Calculated properties

r2SCAN+rVV10 run on RbTlCuBr4 [P-1] finished: energy above the convex hull = 37 meV per atom, cohesive energy = 2.89 eV/atom, D_calc = 5.11 g/cm³, ΔHf (incl. SOC) = -0.975 eV/atom
r²SCAN run on Sr28In11 [Imm2] finished: net magnetic moment μ = 0.03 μB per atom